Simulation summary

When GaIn5Te4 (C2/m, monoclinic) is calculated with DFT (r2SCAN), the average nearest-neighbor distance around In (CN = 6) is 3.126 Å and the average nearest-neighbor distance around Ga (CN = 6) is 3.114 Å.
When Cr2MgF12 (P-1, triclinic) is calculated with r2SCAN+U+rVV10, the intralayer electron effective mass is 7.5 mₑ, the DOS effective mass md* of the conduction band is 6.6 mₑ, the CB effective density of states at 300 K is 4.2e+20 per cm³, the splitting between the lowest CB and the next like-spin CB is 0.00 eV, the separation between the spin-up and spin-down conduction band minima is 0.88 eV and the mh is 8.4 mₑ.